* Sc3InN4 [R-3m]: PET-MAD-S 1.6 (machine-learned potential) cell volume (hexagonal axes) 277.9 Å³, number of formula units Z 3
* CsYTe2 [R-3m]: r2SCAN+rVV10 cell volume (hexagonal axes) 1404 Å³, number of atoms in the cell 36, volume per atom 39.00 Å³
* TaNbCS [No. 44]: AM05 cell volume (8 atoms) 105.2 Å³, volume per atom 13.15 Å³
* Hf2S [P63/mmc]: MS-B86bl cell volume 115.3 Å³, number of atoms in the cell 6
* antimony trioxide [No. 227]: r2SCAN+rVV10 cell volume 1366 Å³, number of formula units Z 16
* GaAl2 [No. 63]: PET-MAD-S 1.6 (machine-learned potential) cell volume (Z = 4) 194.7 Å³
* cadmium indium sulfide [No. 121]: DFT (r2SCAN) cell volume (14 atoms) 363.6 Å³, volume per atom 25.97 Å³
* PdPt5Fe2 [I4/mmm]: BEEF-vdW (remark: not the ground state) cell volume (16 atoms) 242.5 Å³, volume per atom 15.16 Å³
* ZrCo6Si5Ge [P6mm]: WC cell volume 156.0 Å³, number of formula units Z 1, volume per atom 12.00 Å³
* NaIn(OH)4 [P1]: DFT (PBEsol) cell volume 94.80 Å³, number of formula units Z 1
* sodium chromium disulfide [No. 164]: hybrid DFT (HSE06) cell volume 71.98 Å³, number of atoms in the cell 4
* ScCuGa5 [P4/mmm]: DFT (r2SCAN) cell volume 116.5 Å³, number of formula units Z 1